With DFT-r2SCAN, we obtain for Ca2Au3Sn2 in R-3m (remark: metallic, and in good metals electrons carry most of the heat) a Pugh ratio (K/G) of 2.53, a vl of 3.27 km s⁻¹, a transverse elastic wave velocity vt of 1.66 km s⁻¹, a mean acoustic wave velocity of 1.86 km s⁻¹, a θ_Debye of 195 K and a minimum phonon thermal conductivity of 0.46 W/(m·K). Calculations on NbVRu in P4/nmm with DFT-r2SCAN (remark: metallic, and in good metals electrons carry most of the heat) yield a Pugh ratio (K/G) of 4.09, a vl of 5.75 km s⁻¹, a transverse elastic wave velocity vt of 2.47 km s⁻¹, a mean acoustic wave velocity of 2.79 km s⁻¹, a θ_Debye of 337 K and a minimum phonon thermal conductivity of 0.98 W/(m·K). Calculations on Li4WO5 in P-1 with DFT-r2SCAN yield a Pugh ratio (K/G) of 1.53, a vl of 5.67 km s⁻¹, a transverse elastic wave velocity vt of 3.35 km s⁻¹, a mean acoustic wave velocity of 3.71 km s⁻¹, a θ_Debye of 535 K and a minimum phonon thermal conductivity of 1.6 W/(m·K). With DFT-r2SCAN, we obtain for ordered VW1.5Mo1.5 in Immm (remark: metallic, and in good metals electrons carry most of the heat) a Pugh ratio (K/G) of 2.33, a vl of 5.74 km s⁻¹, a transverse elastic wave velocity vt of 3.00 km s⁻¹, a mean acoustic wave velocity of 3.36 km s⁻¹, a θ_Debye of 404 K and a minimum phonon thermal conductivity of 1.1 W/(m·K). With DFT-r2SCAN, we obtain for YMoN3 in C2/c a Pugh ratio (K/G) of 1.39, a vl of 4.82 km s⁻¹, a transverse elastic wave velocity vt of 2.92 km s⁻¹, a mean acoustic wave velocity of 3.23 km s⁻¹, a θ_Debye of 391 K and a minimum phonon thermal conductivity of 0.98 W/(m·K). Calculations on Y3Rh2 in R-3 with DFT-r2SCAN (remark: metallic, and in good metals electrons carry most of the heat) yield a Pugh ratio (K/G) of 3.47, a vl of 4.07 km s⁻¹, a transverse elastic wave velocity vt of 1.86 km s⁻¹, a mean acoustic wave velocity of 2.09 km s⁻¹, a θ_Debye of 218 K and a minimum phonon thermal conductivity of 0.53 W/(m·K). Calculations on Yb(H2SO4)2(HSO4)2 in P-1 with r2SCAN+rVV10 yield a Pugh ratio (K/G) of 1.92, a vl of 3.28 km s⁻¹, a transverse elastic wave velocity vt of 1.82 km s⁻¹, a mean acoustic wave velocity of 2.02 km s⁻¹, a θ_Debye of 265 K and a minimum phonon thermal conductivity of 0.74 W/(m·K). Calculations on Ba3In2Sb4 in Pnnm with r2SCAN+rVV10 yield a Pugh ratio (K/G) of 1.73, a vl of 3.23 km s⁻¹, a transverse elastic wave velocity vt of 1.85 km s⁻¹, a mean acoustic wave velocity of 2.06 km s⁻¹, a θ_Debye of 182 K and a minimum phonon thermal conductivity of 0.34 W/(m·K). Calculations on TlFeMo2O8 in Pnma with r2SCAN+U yield a Pugh ratio (K/G) of 1.33, a vl of 3.33 km s⁻¹, a transverse elastic wave velocity vt of 2.04 km s⁻¹, a mean acoustic wave velocity of 2.25 km s⁻¹, a θ_Debye of 268 K and a minimum phonon thermal conductivity of 0.66 W/(m·K). Calculations on GeAsP in P21 with r2SCAN+rVV10 yield a Pugh ratio (K/G) of 1.19, a vl of 4.08 km s⁻¹, a transverse elastic wave velocity vt of 2.57 km s⁻¹, a mean acoustic wave velocity of 2.83 km s⁻¹, a θ_Debye of 298 K and a minimum phonon thermal conductivity of 0.64 W/(m·K). Calculations on ScFeRh4Al2 in P4/mmm with DFT-r2SCAN (remark: metallic, and in good metals electrons carry most of the heat) yield a Pugh ratio (K/G) of 1.96, a vl of 6.27 km s⁻¹, a transverse elastic wave velocity vt of 3.45 km s⁻¹, a mean acoustic wave velocity of 3.85 km s⁻¹, a θ_Debye of 475 K and a minimum phonon thermal conductivity of 1.3 W/(m·K). Calculations on CoRuO4 in P21/c with r2SCAN+U yield a Pugh ratio (K/G) of 2.15, a vl of 7.56 km s⁻¹, a transverse elastic wave velocity vt of 4.05 km s⁻¹, a mean acoustic wave velocity of 4.52 km s⁻¹, a θ_Debye of 620 K and a minimum phonon thermal conductivity of 1.8 W/(m·K).